First-principles data

r²SCAN run on Cu3Au-type Mn₃Sb finished: cell volume V (Z = 1) = 65.04 Å³, volume per atom = 16.26 Å³
r²SCAN run on SrSc₂TiO₆ (R32) finished: cell volume V (hexagonal axes, 30 atoms) = 377.9 Å³
PBEsol run on molybdenum monocarbide (P6₃/mmc) finished: cell volume V = 47.09 Å³, number of atoms in the cell = 4
r²SCAN run on Ga₈As₇Sb (I4̄2m) finished: cell volume V = 750.8 Å³, number of formula units Z = 2
r²SCAN+rVV10 run on NaSrPS4 (P21/m) finished: cell volume V = 337.1 Å³, number of atoms in the cell = 14, volume per atom = 24.08 Å³
PET-MAD-S 1.6 (machine-learned potential) run on CuIn (Pm3̄m) finished: cell volume V (Z = 1) = 33.78 Å³
revPBE+D3 run on TaMn₂ (P6₃/mmc) finished: cell volume V (12 atoms) = 153.7 Å³
r²SCAN run on NaMgSb (F4̄3m) finished: cell volume V (Z = 4) = 333.8 Å³, volume per atom = 27.82 Å³
r²SCAN run on ordered Al₁.₅In₀.₅O₃ (C2/m) finished: cell volume V (40 atoms) = 392.2 Å³
LDA run on TiHfAu (P4/nmm) finished: cell volume V (Z = 2) = 105.7 Å³, volume per atom = 17.62 Å³
r²SCAN run on SrCu2O3 (Cmmm) finished: cell volume V = 158.3 Å³, number of formula units Z = 2
HSE06 run on Cu₂VO₅ (Pnnm) finished: cell volume V = 428.2 Å³, number of atoms in the cell = 32, volume per atom = 13.38 Å³
PET-OMat-S (machine-learned potential) run on ordered Hf₀.₅Zr₀.₅O₂ (R3̄m) finished: cell volume V (hexagonal axes) = 198.3 Å³, number of atoms in the cell = 18, volume per atom = 11.02 Å³
r²SCAN run on KCdSb (P4/nmm) finished: cell volume V (Z = 2) = 193.0 Å³, volume per atom = 32.17 Å³
WC run on HFeO₂ (Pmn2₁) finished: cell volume V (Z = 2) = 54.58 Å³
PBEsol run on B₂Al₅As₄Bi₃ (R3m) finished: cell volume V (hexagonal axes) = 990.5 Å³, number of formula units Z = 3
r²SCAN+U run on Ca₄Mn₂RuO₉ (P1) finished: cell volume V (Z = 1) = 195.4 Å³, volume per atom = 12.21 Å³
PBEsol run on Ca₂La₄Pb₂ON (I4/mmm) finished: cell volume V = 494.6 Å³, number of formula units Z = 2, volume per atom = 24.73 Å³
r²SCAN run on Pu₂ZnGa₃ (P6₃/mmc) finished: cell volume V = 231.6 Å³, number of formula units Z = 2
PBE+D3(BJ) run on Ge3S5Se (P3m1) finished: cell volume V (Z = 1) = 178.7 Å³
LDA run on Rb₂CaZn₂SeS₃ (Cm) finished: cell volume V (Z = 2) = 431.9 Å³, volume per atom = 23.99 Å³
LDA run on Ag2ZnSiSSe3 (Cm) finished: cell volume V = 353.0 Å³, number of atoms in the cell = 16, volume per atom = 22.06 Å³
r²SCAN+rVV10 run on MgCd₇Te₁₆ (P1̄) finished: cell volume V = 734.9 Å³, number of formula units Z = 1, volume per atom = 30.62 Å³
MACE-MPA-0 (machine-learned potential) run on WMoN₂ (Imm2) finished: cell volume V = 158.9 Å³, number of formula units Z = 4
MACE-MPA-0 (machine-learned potential) run on Ba₂Sc₂P₂O (I4/mmm) finished: cell volume V = 392.2 Å³, number of atoms in the cell = 14
PBEsol run on Mg₄Se₃S (P4̄3m) finished: cell volume V = 201.6 Å³, number of formula units Z = 1, volume per atom = 25.20 Å³
PBE+U run on GdCo9As2 (I41/amd) finished: cell volume V = 610.6 Å³, number of formula units Z = 4, volume per atom = 12.72 Å³
r²SCAN run on Ti₄V₂Ge₃C₃ (C2/c) finished: cell volume V (48 atoms) = 609.1 Å³
r²SCAN run on GeSi₅ (P3m1) finished: cell volume V (Z = 2) = 245.9 Å³
r²SCAN run on BaGe5 (Imma) finished: cell volume V = 571.9 Å³, number of atoms in the cell = 24, volume per atom = 23.83 Å³
r²SCAN run on Sc5IrGa2 (I4/mcm) finished: cell volume V = 644.8 Å³, number of atoms in the cell = 32
r²SCAN run on Hf₅Rh₄Cu (P4/mmm) finished: cell volume V = 171.2 Å³, number of atoms in the cell = 10